Computed values

Compound & Symmetry & System & Method & Remark & Peak relaxation-time-normalized power factor at 300 K [×10¹⁰ W/(m K² s)] & Peak relaxation-time-normalized power factor at 600 K [×10¹⁰ W/(m K² s)] & Peak relaxation-time-normalized power factor at 900 K [×10¹⁰ W/(m K² s)] \\
\hline
cubic PtIn$_{6}$Ge$_{2}$O$_{9}$ & Fm$\bar{3}$m, no. 225 & conduction electrons & r2SCAN+SOC & - & 8.2 & 24 & 42 \\
sperrylite (PtAs$_{2}$) & - & conduction electrons & r2SCAN+SOC & The undoped crystal's own electrons and holes change the coefficient by 10 μV/K or more up to 10¹⁸ per cm³ at 600 K and up to 10¹⁹ at 900 K, and the second set's often at heavier doping and lower temperature too. Those values hang on the gap, and on giving electrons and holes the same relaxation time. r2SCAN usually makes a gap too narrow. HSE06 gives these bands a gap of 0.64 eV & 9.7 & 35 & 72 \\
monoclinic Ba$_{2}$SiP$_{2}$ & P2$_{1}$/c, no. 14 & conduction electrons & HSE06+SOC & - & 6.1 & 17 & 28 \\
BaAl2Si2O8 & P-3 & electrons & HSE06+SOC & - & 2.9 & 8.0 & 14 \\
half-Heusler HfRhSb & - & conduction electrons & HSE06+SOC & - & 21 & 59 & 99 \\
rhombohedral SrNiF$_{6}$ & R$\bar{3}$m, no. 166 & conduction electrons & r2SCAN+U+SOC & - & 47 & 54 & 52 \\
orthorhombic Mg$_{2}$ZnSe$_{2}$S & Cmc2$_{1}$, no. 36 & conduction electrons & HSE06+SOC & - & 1.9 & 5.1 & 9.1 \\
monoclinic AgAuTe & C2/m, no. 12 & conduction electrons & HSE06+SOC & - & 0.89 & 2.7 & 4.5 \\
monoclinic LaScGeO$_{5}$ & C2/c, no. 15 & conduction electrons & HSE06+SOC & - & 2.8 & 7.6 & 13 \\
Ba8As5F & I-4 & electrons & r2SCAN+SOC & - & 3.3 & 9.5 & 16 \\
tetragonal CuIn$_{2}$PSe$_{2}$ & I$\bar{4}$m2, no. 119 & conduction electrons & HSE06+SOC & - & 1.1 & 3.0 & 5.6 \\
NaCl-type TbSb & - & conduction electrons & HSE06 & - & 0.98 & 3.8 & 8.5 \\